DFT results

Ag4 Au1 Sc5 (P4/mmm) by PET-OMat-S (machine-learned potential) => conventional cell volume (10 atoms) 201.8 Å³, volume per atom 20.18 Å³